Computed values

Crystal; Space group; System; Functional; Remark; Result
BiBa2KO5; Immm, No. 71; -; DFT-r2SCAN; -; "hull distance 42 meV atom⁻¹; atomization energy per atom 4.43 eV atom⁻¹; crystal density 5.91 g/cm³; SOC-corrected formation energy -1.997 eV atom⁻¹"
Ba2SrB2O6; C2/m, No. 12; negative charge carriers (e⁻); r2SCAN + SOC; -; "300 K Seebeck coefficient when doped to 1e+18 carriers per cubic centimeter -445 μV K⁻¹; 300 K Seebeck coefficient when doped to 1e+19 carriers per cubic centimeter -252 μV K⁻¹; 300 K Seebeck coefficient when doped to 1e+20 carriers per cubic centimeter -92 μV K⁻¹; 300 K Seebeck coefficient when doped to 1e+21 carriers per cubic centimeter -23 μV K⁻¹"
ilmenite TiNiO3; -; (11-20)-oriented surface, 10.0 Å film; LDA+U; not the ground state; E_vac − E_CBM 4.65 eV
Rb2SeCl4IBr; I4mm, No. 107; -; DFT-HSE06; -; computed bandgap energy 2.38 eV
HfRh6Si4; P-6m2; neutral Rh-on-Si antisite (9-fold site), 33-atom cell; DFT-r2SCAN; -; density of states within about 0.4 eV of the Fermi energy 0.590 states/eV per atom
amorphous Al24.8Lu15.2O60; -; -; r2SCAN+rVV10; a learned potential made the glass; "average Z*(Al) 2.73 e; average Z*(Lu) 3.50 e; average Z*(O) -2.01 e"
Ag6Si2O7; C2/m, No. 12; -; DFT-r2SCAN; -; "Ag 4d orbital occupancy per atom 9.8; occupied Ag 4d band center relative to the valence band maximum -2.66 eV; Si 3p orbital occupancy per atom 0.9; occupied Si 3p band center relative to the valence band maximum -5.58 eV; O 2p orbital occupancy per atom 5.2; occupied O 2p band center relative to the valence band maximum -4.13 eV"
RbGeBrF2; P21/m, No. 11; -; r2SCAN+rVV10; -; "hull distance 73 meV atom⁻¹; atomization energy per atom 3.79 eV atom⁻¹; crystal density 3.67 g/cm³"
VNa2KBr6; R3, No. 146; -; r2SCAN+U+rVV10; -; "onset of opposite-spin states below the top of the valence band 0.40 eV; spin splitting between the conduction band edges 1.26 eV"
CdAs2; I4122, No. 98; -; Boltzmann equation in r2SCAN+rVV10; -; "wave-like tunneling fraction of the lattice thermal conductivity at 300 K from the Boltzmann transport equation with r2SCAN 3.00 %; r2SCAN+rVV10 anisotropy ratio (max/min) of the lattice thermal conductivity at 300 K 2.03; κ_lat along the lowest-conductivity axis (T = 300 K, r2SCAN+rVV10) 2.72 W/(m·K); r2SCAN+vdW average phonon linewidth-to-frequency ratio at 300 K 1.8 %; κl,avg (300 K, phonon BTE, r2SCAN) 3.65 W/(m·K)"
UKCs2Br6; Fm-3m, No. 225; -; r2SCAN+U; -; electron band mass 0.44 mₑ
MnNbY2Si2; P-4m2, No. 115; -; DFT-r2SCAN; -; magnetic moment per atom 0.56 Bohr magnetons per atom
HgK4Br6; P4/mnc, No. 128; -; r2SCAN+rVV10; -; "principal EFG component Vzz at the K site -0.68 ×10²¹ V/m²; K-site field-gradient asymmetry parameter 0.38; K quadrupolar coupling magnitude 0.997 MHz; highest-frequency K NQR line 0.511 MHz"
Cs2Tl12O7; P-3; -; r2SCAN+rVV10; -; formation energy -0.81 eV atom⁻¹
BiSnAsS; Pmm2, No. 25; -; r2SCAN+rVV10; -; "absorptive part of the interband relative permittivity at 0.5 eV 30; absorptive part of the interband relative permittivity at 0.75 eV 32; absorptive part of the interband relative permittivity at 1 eV 51; absorptive part of the interband relative permittivity at 1.25 eV 44; absorptive part of the interband relative permittivity at 1.5 eV 32; absorptive part of the interband relative permittivity at 2 eV 37"
Sn2PdFeNb2; I-42d, No. 122; -; r2SCAN + SOC; The undoped crystal's own electrons and holes change the coefficient by 10 μV/K or more up to 10¹⁹ per cm³ at 600 K and up to 10²⁰ at 900 K, and the second set's often at heavier doping and lower temperature too. Those values, of which some even have their sign reversed, hang on the gap, and on giving electrons and holes the same relaxation time. HSE06 gives these bands a gap of 0.81 eV; "thermoelectric power of the undoped crystal parallel to the a axis at 600 K -41 μV K⁻¹; thermoelectric power of the undoped crystal parallel to the a axis at 900 K -30 μV K⁻¹; intrinsic Seebeck coefficient along the c axis at 600 K -554 μV K⁻¹; intrinsic Seebeck coefficient along the c axis at 900 K -382 μV K⁻¹"
NpCa2Na2O6; C2/m, No. 12; -; r2SCAN+U; -; "onset of opposite-spin states below the top of the valence band 0.06 eV; spin splitting between the conduction band edges 0.12 eV"
LiOH (001) deposited on Ge (100); -; -; r2SCAN+rVV10; -; "work of interfacial separation 0.202 J m-2; shortest nearest-neighbor distance across the interface 2.59 Å; dipole potential step across the interface -0.607 eV"
Bi3YS6; P21/m, No. 11; -; r2SCAN+rVV10; -; "elastic stiffness constant C44 12.0 GPa; elastic stiffness constant C55 14.2 GPa; elastic stiffness constant C66 25.2 GPa; elastic stiffness constant C15 3.3 GPa; elastic stiffness constant C25 4.3 GPa; elastic stiffness constant C35 -3.1 GPa"
ZnRu5Zr2B2; P4/mbm, No. 127; -; DFT-r2SCAN; -; "spectral reflectance R(λ) at 450 nm 52 %; spectral reflectance R(λ) at 550 nm 46 %; spectral reflectance R(λ) at 633 nm 49 %; spectral reflectance R(λ) at 650 nm 49 %"
Sc4N2S3; C2/m, No. 12; -; DFT-r2SCAN; -; "electronic dielectric constant 6.93; vibrational part of the static dielectric constant 10.6; RI 2.63; birefringence 0.105; reflectance in the transparent region below the gap 0.202; electronic polarizability 24.9 Å³ per formula unit"
PtNiO3; R-3, No. 148; at 300 K; r2SCAN+U; -; "lattice thermal conductivity along the a axis within a single 100 nm grain 14 W/(m·K); lattice contribution to the thermal conductivity along b within one grain of size 100 nm 14 W/(m·K); lattice thermal conductivity along the c axis within a single 100 nm grain 8.4 W/(m·K)"
Sn2MnZnO6; R3, No. 146; -; r2SCAN+U and HSE06; -; static dielectric constant 13.0
AlGa2Ti2; Cmc21, No. 36; -; DFT-r2SCAN; -; "ε1 at 633 nm 1.5; ε″(633 nm) 19"